Calculated properties

Formula, Symmetry, Method, Result
K₂TlCrBr₆, P2₁/c, HSE06 hybrid DFT, calculated direct gap E_g^dir 2.61 eV; calculated energy gap including spin-orbit interaction 2.53 eV
HfZr3N, Pm-3m, r2SCAN meta-GGA, plasma frequency ω_p 4.36 eV; rms Fermi velocity ⟨v_F²⟩^(1/2) 3.96 ×10⁵ m/s; λ × ρ_0 10.7 ×10⁻¹⁶ Ω m²
VMnIr₆, P6̄m2, r²SCAN+SOC, μ_orb of V (spins ∥ [210]) 0.007 μB; μ_orb of Mn (spins ∥ [210]) 0.083 μB; m_orb(V) for M ∥ b 0.003 μB; m_orb(Mn) for M ∥ b 0.083 μB
Sc5Cr2C7, Cmmm, r2SCAN meta-GGA, plasma frequency ω_p 1.86 eV; rms Fermi velocity ⟨v_F²⟩^(1/2) 2.73 ×10⁵ m/s; λ × ρ_0 40.9 ×10⁻¹⁶ Ω m²; lowest Drude plasma frequency 1.16 eV; maximum Drude plasma frequency 2.21 eV; product of resistivity and electron mean free path along the most favourable axis 29.9 ×10⁻¹⁶ Ω m²